First-principles data

Formula	Space group	System	Functional	Remark	Result
CaAg8Zn15Al8O32	I-4	-	r²SCANh	-	volume per atom 12 Å^3/atom
Zr2Te3	C2/c	-	r²SCAN+rVV10	-	interband contribution to ε_2 at 0.5 eV 23; interband contribution to ε_2 at 0.75 eV 24; interband contribution to ε_2 at 1 eV 17; interband contribution to ε_2 at 1.25 eV 10; interband contribution to ε_2 at 1.5 eV 7.7; interband contribution to ε_2 at 2 eV 9.3
Ba2La2NiW2O12	R-3m	-	r²SCAN+U	-	number of 5p electrons per barium atom in filled states 5.9; band center ε_5p − E_VBM of occupied Ba states -11.18 eV; number of 5d electrons per lanthanum atom in filled states 1.1; band center ε_5d − E_VBM of occupied La states -3.08 eV; number of 4f electrons per lanthanum atom in filled states 0.2; band center ε_4f − E_VBM of occupied La states -1.98 eV
SrIrGe3	I4mm	-	PBEsol with spin–orbit coupling	-	v_F,rms 0.59 ×10⁶ m/s; ħω_ln 14 meV; Allen–Dynes root-mean-square phonon frequency ω_2 16 meV; λ⟨ω²⟩ 110 meV²; phonon energy ħω where cumulative λ(ω) reaches λ/2 14 meV; maximum phonon energy 32 meV
P-3m1 La2O3(0001) on P-3m1 Ag2BaS2(0001)	-	-	r²SCAN+rVV10 with HSE06 band edges	-	hole barrier from the film into the substrate -1.72 eV; electron barrier from the substrate into the film 1.56 eV
K2Ir3O9	I23	-	DFT (r2SCAN)	-	volume per atom 15 Å^3/atom
Cu3NbTeSe3	R3m	-	DFT (r2SCAN)	-	shortest Cu–Se distance 2.44 angstrom; shortest Nb–Se distance 2.44 angstrom; shortest Cu–Te distance 2.60 angstrom
KCdSb	P4/nmm	In_Cd defect, at the chemical potential limit most favorable to the defect	r²SCAN+rVV10 with HSE06 band edges	further charges may be stable	ΔE_f(q = +1) with the Fermi energy at the VBM -0.08 eV; ΔE_f(q = 0) with the Fermi energy at the VBM 0.29 eV
Y3In3ZrTe8	R-3m	-	r²SCAN+rVV10	may be too low, without LO-TO splitting	phonon cutoff frequency 201 cm-1
half-Heusler NbRuSb	F-43m	hole-type charge carriers	HSE06 with spin–orbit coupling	-	Seebeck coefficient S at T = 900 K and doping concentration 1e+18 cm⁻³ 537 μV K⁻¹; Seebeck coefficient S at T = 900 K and doping concentration 1e+19 cm⁻³ 562 μV K⁻¹; Seebeck coefficient S at T = 900 K and doping concentration 1e+20 cm⁻³ 368 μV K⁻¹; Seebeck coefficient S at T = 900 K and doping concentration 1e+21 cm⁻³ 183 μV K⁻¹
RbMnP2O7	P2_1/c	(001) facet, terminated by half a layer of O, with O, Rb, P, PO, O, Mn2O6, O, PO, P, Rb, O and 2 O beneath, from the bulk band edges	hybrid DFT (HSE06)	-	surface ionisation energy 8.2 eV
HgGeTe	P3m1	300 K	r²SCAN+rVV10	-	frequency at 50% cumulative lattice thermal conductivity for 100 nm grains 33 cm-1; frequency at 90% cumulative lattice thermal conductivity for 100 nm grains 129 cm-1
YCuSe2	P2/m	-	PET-OMat-S (machine-learned potential)	-	E_f -1.2 eV atom⁻¹
Lu2W2O9	Cmce	-	r²SCANh	without LO-TO splitting	top zone-centre optical mode 1018 cm-1
La2NiPuO8	P-1	-	r²SCAN+U	-	effective electron mass at 19° to the ab-plane normal 0.98 m0; effective mass of electrons at an angle of 17° to [1−10] 2.0 m0; effective mass of electrons at an angle of 17° to [110] 3.2 m0
P63mc BeO(10-10) on Cmcm SnSe(010)	-	-	r²SCAN+rVV10	-	work of separation 0.45 J/m²; shortest interfacial contact distance 2.82 angstrom; dipole potential step across the interface -0.16 eV